Calculated properties

- GeV₂MoO₁₀ [P4/n, no. 85]: r²SCAN+U cell volume V 351.7 Å³, number of formula units Z 2
- V₃Cr₅ [Cmmm, no. 65]: PET-OMat-S (machine-learned potential) cell volume V 194.2 Å³, number of formula units Z 2
- Sb₄Te₃Se₃ [Cm, no. 8]: DFT (LDA) cell volume V 565.3 Å³, number of formula units Z 2
- AuSn4 [Ccce]: vdW-DF-C09 cell volume V (20 atoms) 512.3 Å³